Simulation summary

DFT (r2SCAN) gives LaOS (space group Cmce) an E_form of -2.95 eV atom⁻¹.
DFT (r2SCAN) predicts that CeN₄Nd₂Pm (space group P2/m) has an E_form of -1.65 eV atom⁻¹.